Simulation summary

At the r²SCAN level, NiAu₅In₄ (space group C2/m, No. 12) shows an atomic volume of 20.4 Å³ per atom.
At the MACE-MPA-0 (machine-learned potential) level, Ba₂Ni₂Al (space group Immm, No. 71) shows an atomic volume of 27.1 Å³ per atom.
According to r²SCAN, Co2In2Ga (space group Immm) has an atomic volume of 16.1 Å³ per atom.
At the GGA-PBEsol level, Ba4SnSiO8 (space group Pm) shows an atomic volume of 18.2 Å³ per atom.
At the r²SCAN level, Ta3Al3B (space group Fd-3m) shows an atomic volume of 15.0 Å³ per atom.
According to N12, MgCd₃O₄ (space group Cmmm, No. 65) (Imma order) has an atomic volume of 12.1 Å³ per atom.
According to r2SCAN+rVV10, MnZrSe₄ (space group C2/m, No. 12) has an atomic volume of 23.4 Å³ per atom.
According to r²SCAN, RhCdSn (space group Fddd, No. 70) has an atomic volume of 19.7 Å³ per atom.